{"formula": "BaO3Sr2", "sg": "P-3m1", "xc": "DFT (r2SCAN)", "third-law entropy at 298.15 K [J/(mol K)]": 180.36}
{"formula": "lanthanum oxytelluride (La2O2Te)", "sg": "I4/mmm", "xc": "DFT (r2SCAN)", "third-law entropy at 298.15 K [J/(mol K)]": 156.15}
{"formula": "CaPbTe2", "sg": "R-3m", "xc": "PET-OMAD-S (machine-learned potential)", "third-law entropy at 298.15 K [J/(mol K)]": 194.88}
{"formula": "CuInS2", "sg": "R3m", "xc": "PET-OMAD-S (machine-learned potential)", "third-law entropy at 298.15 K [J/(mol K)]": 137.24}
{"formula": "strontium oxide (SrO)", "sg": "P63/mmc", "expt.": "SrO (cubic, Fm-3m): standard entropy 54 J/(mol K)", "xc": "DFT-PBEsol", "third-law entropy at 298.15 K [J/(mol K)]": 53.92}
{"formula": "Mo3Ti", "sg": "P4/mmm", "xc": "DFT-PBEsol", "third-law entropy at 298.15 K [J/(mol K)]": 113.16}
{"formula": "Al3As2Sb", "sg": "P3m1", "xc": "DFT-PBEsol", "third-law entropy at 298.15 K [J/(mol K)]": 179.22}
{"formula": "AgAu", "sg": "P-6m2", "xc": "DFT (r2SCAN)", "third-law entropy at 298.15 K [J/(mol K)]": 93.42}
{"formula": "N2SrZr", "sg": "R-3m", "xc": "DFT-PBEsol", "third-law entropy at 298.15 K [J/(mol K)]": 87.60}
{"formula": "Ti2Sn", "sg": "P63/mmc", "xc": "DFT-PBEsol", "third-law entropy at 298.15 K [J/(mol K)]": 95.25}
{"formula": "H2HfS", "sg": "R3m", "xc": "DFT (r2SCAN)", "third-law entropy at 298.15 K [J/(mol K)]": 57.00}
{"formula": "D019 Mg3Y", "xc": "DFT (r2SCAN)", "third-law entropy at 298.15 K [J/(mol K)]": 132.60}
{"formula": "barium selenide (BaSe)", "sg": "P63/mmc", "expt.": "BaSe (B1, Fm-3m): standard entropy 90.8 J/(mol K) (298.15 K)", "xc": "DFT (r2SCAN)", "third-law entropy at 298.15 K [J/(mol K)]": 91.18}
{"formula": "lanthanum fluoride selenide (LaSeF)", "sg": "P-6m2", "xc": "DFT (r2SCAN)", "third-law entropy at 298.15 K [J/(mol K)]": 99.78}
{"formula": "calcium nitride fluoride (Ca2NF)", "sg": "R-3m", "xc": "DFT-PBEsol", "third-law entropy at 298.15 K [J/(mol K)]": 96.16}
{"formula": "cinnabar-type HgSe", "sg": "P3221", "expt.": "HgSe (cubic, F-43m): standard entropy 99 J/(mol K)", "xc": "DFT-PBEsol", "third-law entropy at 298.15 K [J/(mol K)]": 99.76}
{"formula": "SrBe2PAs", "sg": "I4mm", "xc": "DFT (r2SCAN)", "third-law entropy at 298.15 K [J/(mol K)]": 128.50}
{"formula": "calcium oxide (CaO)", "sg": "P63/mmc", "expt.": "CaO (cubic, Fm-3m): standard entropy 9.5 cal/(mol K)", "xc": "DFT (LDA)", "third-law entropy at 298.15 K [J/(mol K)]": 38.68}
{"formula": "GaN3Sc2", "sg": "P-3m1", "xc": "DFT-PBEsol", "third-law entropy at 298.15 K [J/(mol K)]": 103.50}
{"formula": "2H-silver aluminate (AgAlO2)", "xc": "DFT (r2SCAN)", "third-law entropy at 298.15 K [J/(mol K)]": 70.44}
{"formula": "Pb2SrS3", "sg": "P-3m1", "xc": "DFT (r2SCAN)", "third-law entropy at 298.15 K [J/(mol K)]": 251.34}
{"formula": "BaCa2Sb2", "sg": "P-3m1", "xc": "DFT (r2SCAN)", "third-law entropy at 298.15 K [J/(mol K)]": 213.30}
{"formula": "Al2RhTi", "sg": "P-6m2", "xc": "DFT (r2SCAN)", "third-law entropy at 298.15 K [J/(mol K)]": 105.56}
{"formula": "Cd2STe", "sg": "P3m1", "xc": "DFT-PBEsol", "third-law entropy at 298.15 K [J/(mol K)]": 170.68}